Simulation summary

La5Pb3P (lanthanum lead phosphide) in No. 193 was studied in r²SCAN, where its abs. cross section per particle volume (small sphere in water, 400–700 nm) equals 15 μm²/μm³ and its abs. cross section per particle volume (small sphere in water, 700–1350 nm) equals 5.4 μm²/μm³.
ZrGeSb in No. 129 was studied in r²SCAN, where its stiffness matrix element C11 equals 191 GPa, its stiffness matrix element C12 equals 62.3 GPa, its stiffness matrix element C13 equals 56.8 GPa, its stiffness matrix element C33 equals 215 GPa, its stiffness matrix element C44 equals 77.3 GPa and its stiffness matrix element C66 equals 104 GPa.
Within r²SCAN, La8O5N3 in R-3m is found to have an interband ε_2 at 0.5 eV of 9.6, an interband ε_2 at 0.75 eV of 2.7, an interband ε_2 at 1 eV of 1.0, an interband ε_2 at 1.25 eV of 0.43, an interband ε_2 at 1.5 eV of 0.22 and an interband ε_2 at 2 eV of 0.27.
Ta2AsTe in P-6m2 was studied in r²SCAN, where its mean atomic volume equals 19.3 Å3/atom.